First-principles data

r2SCAN run on tetragonal AgLaOSe (space group P4/nmm) finished: vibrational entropy at 50 K = 22.8 J/(mol K), vibrational entropy at 100 K = 58.8 J/(mol K), vibrational entropy at 200 K = 111.2 J/(mol K), vibrational entropy at 298 K = 146.8 J/(mol K), vibrational entropy at 600 K = 213.2 J/(mol K), vibrational entropy at 1000 K = 263.6 J/(mol K)
r2SCAN run on monoclinic GeSi2S6 (space group C2/c) finished: CV,m at 50 K = 46.8 J/(mol K), CV,m at 100 K = 98.1 J/(mol K), CV,m at 200 K = 159.3 J/(mol K), CV,m at 298 K = 188.1 J/(mol K), CV,m at 600 K = 214.2 J/(mol K), CV,m at 1000 K = 220.5 J/(mol K)
PBEsol+DMFT run on monoclinic Ga3CuIn2O6 (space group C2/m), +3% biaxial strain in the (001) plane finished: Sommerfeld coefficient γ = 9.23 mJ/(mol K²)
r2SCAN run on tetragonal In3MoZr4 (space group P4/mmm) finished: distance to the convex hull = 47 meV per atom, cohesion energy = 4.76 eV per atom, total density of states (TDOS) at EF = 0.72 per eV per atom, γ_bare = 13.52 mJ/(mol K²), density = 7.80 g/cm3
r2SCAN run on orthorhombic RuCo (space group Pmma) finished: Cp(300 K) = 48.8 J/(mol K), heat capacity per unit mass at 300 K = 0.305 J/g·K, electronic specific heat Cel = 1.4 J/(mol K)
r2SCAN run on trigonal PdCu2Tl3F9 (space group P-3m1) finished: distance to the convex hull = 24 meV per atom, cohesion energy = 3.54 eV per atom, total density of states (TDOS) at EF = 0.19 per eV per atom, γ_bare = 6.6 mJ/(mol K²), density = 7.87 g/cm3, E_form (SOC) = -1.769 eV per atom
r2SCAN+U run on rhombohedral MnCa3Sr4O8 (space group R-3m) finished: vibrational entropy at 50 K = 29 J/(mol K), vibrational entropy at 100 K = 106 J/(mol K), vibrational entropy at 200 K = 274 J/(mol K), vibrational entropy at 298 K = 403 J/(mol K), vibrational entropy at 600 K = 662 J/(mol K), vibrational entropy at 1000 K = 862 J/(mol K)
r2SCAN run on hexagonal AlPdTb (space group P-62m) finished: distance to the convex hull = 11 meV per atom, total density of states (TDOS) at EF = 0.63 per eV per atom, γ_bare = 4.47 mJ/(mol K²), density = 8.16 g/cm3
r2SCAN run on tetragonal Pt3FeCa2Ge4 (space group P-4m2) finished: distance to the convex hull = 38 meV per atom, cohesion energy = 4.84 eV per atom, total density of states (TDOS) at EF = 0.40 per eV per atom, γ_bare = 9.5 mJ/(mol K²), density = 9.09 g/cm3, E_form (SOC) = -0.693 eV per atom
r2SCAN run on tetragonal GaNbIr2 (space group P4/mmm) finished: distance to the convex hull = 23 meV per atom, cohesion energy = 6.49 eV per atom, total density of states (TDOS) at EF = 0.39 per eV per atom, γ_bare = 3.68 mJ/(mol K²), density = 15.33 g/cm3, E_form (SOC) = -0.594 eV per atom
r2SCAN run on tetragonal AlZrMg2 (space group P4/mmm) finished: distance to the convex hull = 53 meV per atom, cohesion energy = 3.39 eV per atom, total density of states (TDOS) at EF = 0.40 per eV per atom, γ_bare = 3.80 mJ/(mol K²), density = 3.47 g/cm3
r2SCAN run on tetragonal Cu4SiP8 (space group I41/a) finished: CV,m at 50 K = 58 J/(mol K), CV,m at 100 K = 140 J/(mol K), CV,m at 200 K = 235 J/(mol K), CV,m at 298 K = 277 J/(mol K), CV,m at 600 K = 311 J/(mol K), CV,m at 1000 K = 320 J/(mol K)